Crystal  Space group  Theory  Remark  Result
Co2Rb2O3F2  Cm, No. 8  PBE+U  -  unit cell volume (Z = 4) 682.9 Å³
D019 GaFe3  P6_3/mmc, No. 194  PBEsol  -  volume of the unit cell (8 atoms) 92.37 Å³; volume per atom 11.55 Å³
Nb2CuLiO6  R3, No. 146  r2SCAN+rVV10  -  unit cell volume (hexagonal axes) 321.9 Å³; number of atoms in the cell 30; volume per atom 10.73 Å³
AlGa3N4  Cm, No. 8  MACE-MPA-0 (machine-learned potential)  -  cell volume V 183.1 Å³; number of formula units Z 2
LuSc5SiSe3S2  Cm  r²SCAN  -  cell volume 480.1 Å³; number of atoms in the cell 24
AlInSbBi  Pmm2, No. 25  PBEsol  -  cell volume V (4 atoms) 133.1 Å³
MgZnHfO4  Cm  vdW-DF3-opt2  -  cell volume (Z = 2) 181.7 Å³; volume per atom 12.98 Å³
alpha-Ga4GeO8  C2/m, No. 12  r²SCAN  -  unit cell volume (Z = 2) 282.1 Å³
CdMgK2P2  P-4m2, No. 115  r²SCAN  -  unit-cell volume 151.6 Å³; number of formula units Z 1; volume per atom 25.26 Å³
Ba7O12  I4/mmm, No. 139  r²SCAN  -  cell volume 672.6 Å³; number of formula units Z 2; volume per atom 17.70 Å³
alpha-AlF3  -  rVV10  -  unit cell volume (hexagonal axes, Z = 6) 262.0 Å³
Ca3AsP  Pnma, No. 62  r²SCAN  -  unit cell volume (Z = 4) 522.6 Å³; volume per atom 26.13 Å³
ZrAuAl  F-43m  PBEsol  doubtful: two programs disagree under PBEsol  cell volume V 244.0 Å³; number of formula units Z 4
Fe2RuBa3Se9  P-3m1, No. 164  HSE06  doubtful  unit-cell volume 380.1 Å³; number of formula units Z 1
Mn3Ni2O8  C2/m, No. 12  r2SCAN+U  -  unit-cell volume (Z = 2) 259.2 Å³
Nb5Te2Br8  C2/m, No. 12  r2SCAN+D4  -  conventional cell volume 1546 Å³; number of atoms in the cell 60; volume per atom 25.77 Å³